Simulation summary

Task: estimate the r2SCAN result for orthorhombic GaOF in Pnma, no. 62.
Answer: volume of the unit cell (Z = 4) 136.1 Å³